Computed values

ZnAl2Se4 [I-4] by PBEsol+D3 -> unit cell volume 326.7 Å³, number of formula units Z 2
NaSbO$_{3}$ [#221] by LDA (remark: doubtful) -> unit cell volume (5 atoms) 58.49 Å³